Computed values

DFT (r2SCAN) gives Ca2InAl in Amm2 a plasma frequency ωp of 4.21 eV, a root-mean-square Fermi velocity of 6.94 ×10⁵ m/s, a ρ0λ product of 20.5 ×10⁻¹⁶ Ω m², a minimum plasma frequency of 2.19 eV, an ωp,max of 6.41 eV and a best-axis ρλ of 9.92 ×10⁻¹⁶ Ω m².
r2SCAN+U predicts that SrMg30NiO32 in P4/mmm has a shortest Mg–O distance of 1.95 angstrom, a shortest Ni–O distance of 2.10 angstrom and a shortest Sr–O distance of 2.30 angstrom.
WC gives Ca2Au2Mg3ZnGa2 in C2 a mean density of states in a window of roughly ±0.4 eV centred on EF of 0.411 states/eV per atom.
DFT (r2SCAN) predicts that Mn5Fe in Amm2 has a volume of 10.3 Å3/atom.
r2SCAN+rVV10 gives Sb (antimony) in Pmma an absorption cross section per unit volume of a small sphere in water from 400 to 700 nm of 5.3 μm²/μm³ and an absorption cross section per unit volume of a small sphere in water from 700 to 1350 nm of 1.4 μm²/μm³.
DFT (r2SCAN) predicts that Hf6Fe5Ga in Immm has a per-atom electron population of the occupied Hf(5d) states of 3.1, a centroid of the occupied Hf 5d PDOS (EF = 0) of -2.25 eV, a per-atom electron population of the occupied Fe(3d) states of 6.9, a centroid of the occupied Fe 3d PDOS (EF = 0) of -1.62 eV, a per-atom electron population of the occupied Ga(4s) states of 1.1 and a centroid of the occupied Ga 4s PDOS (EF = 0) of -7.23 eV.
r2SCAN+SOC predicts that CaCrMnC2 in I-4m2 has an orbital moment of Cr for a-axis magnetisation of -0.013 μB.
r2SCAN+rVV10 gives Y2Se2S in Immm (at 300 K) a 50% quantile of the κL-weighted phonon frequency distribution for a 100 nm grain size of 74 cm^-1 and a 90% quantile of the κL-weighted phonon frequency distribution for a 100 nm grain size of 153 cm^-1.
DFT (r2SCAN) gives NaVO2F2 in P21 a refractive index for light polarized at θ = 73° from z and φ = 180° from x of 1.559, a refractive index for light polarized at θ = 17° from z and φ = 0° from x of 1.671 and a refractive index nb (E ∥ b) of 2.083.
r2SCAN+U predicts that BaMn2O4 in P21/m has a bulk modulus B0 of 99 GPa.
hybrid DFT (HSE06) gives an In–Cl defect pair (InGa–ClO) in monoclinic gallium oxide an E_bind (> 0 is attractive) for (Cl_O–In_Ga)[+] formed from Cl_O[+] + In_Ga[0] of -0.14 eV.
r2SCANh predicts that Cu2TiSe2Te in Imm2 (-3% biaxial strain parallel to (001)) has a theoretical band gap of 1.01 eV.